Calculated properties

Crystal & Functional & Remark & Inverse interface capacitance 1/C_i (ions frozen) [m²/F] & Clamped-ion equivalent oxide thickness change ΔEOT [Å] \\
\hline
CaF2(110) (Fm-3m) on ZrN(100) (Fm-3m) & r²SCAN+rVV10 & carriers leaked into the film; an idealized interface; this method failed its lab check & 3.5 & 1.2 \\
CaZrO3(010) (Pnma) on TiAl(110) (P4/mmm) & r²SCAN+rVV10 & an idealized interface; this method failed its lab check & -2.1 & -0.7 \\